Calculations on orthorhombic ordered GaP0.6As0.4 (#44) with PET-OMAD-S+D3(BJ) (machine-learned potential) yield a volume of the conventional unit cell of 409.4 Å³, a number of atoms in the cell of 20 and a volume per atom of 20.47 Å³. Calculations on trigonal Zr3Pt2 (#164) with r²SCAN yield a volume of the conventional unit cell of 108.2 Å³, a number of atoms in the cell of 5 and a volume per atom of 21.65 Å³. With r²SCAN, we obtain for tetragonal GeSi4C4Sn (#82) a volume of the conventional unit cell of 262.5 Å³ and a number of formula units Z of 2. Calculations on hexagonal KPbP (#186) with PBEsol yield a volume of the conventional unit cell (6 atoms) of 183.6 Å³. Calculations on rhombohedral CoPtCu4 (#166) with PBEsol yield a volume of the conventional unit cell (hexagonal axes) of 258.5 Å³, a number of atoms in the cell of 18 and a volume per atom of 14.36 Å³. Calculations on monoclinic Li4CaMg2Si2N6 (#12) with r²SCAN yield a volume of the conventional unit cell (Z = 2) of 302.1 Å³ and a volume per atom of 10.07 Å³. With AM05, we obtain for hexagonal Ba3N (#193) a volume of the conventional unit cell (8 atoms) of 322.1 Å³. With PBEsol, we obtain for triclinic Ag7Al (#2) a volume of the conventional unit cell of 131.6 Å³ and a number of formula units Z of 1. With revPBE+D3, we obtain for CdSc2S4 thiospinel a volume of the conventional unit cell of 1207 Å³ and a number of formula units Z of 8. With PBEsol, we obtain for orthorhombic Mn4GaGe (#63) a volume of the conventional unit cell of 301.1 Å³ and a number of atoms in the cell of 24. With SevenNet-l3i5 (machine-learned potential), we obtain for cubic NbW (#221) a volume of the conventional unit cell (2 atoms) of 34.15 Å³. Calculations on tetragonal Sc2O2BrI (#99) with LDA yield a volume of the conventional unit cell of 109.8 Å³ and a number of formula units Z of 1. With r²SCAN+rVV10, we obtain for tetragonal Hg2GeSiAs4 (#82) a volume of the conventional unit cell (16 atoms) of 391.2 Å³. With PBE, we obtain for orthorhombic Er3Mn3Sb4 (#43) a volume of the conventional unit cell of 1857 Å³ and a number of formula units Z of 8. Calculations on trigonal PdPo3Te2 (#164) with r²SCAN yield a volume of the conventional unit cell of 182.9 Å³, a number of formula units Z of 1 and a volume per atom of 30.48 Å³. Calculations on rhombohedral Fe2CoNi (#166) with SevenNet-0 (machine-learned potential) yield a volume of the conventional unit cell (hexagonal axes, 12 atoms) of 135.5 Å³.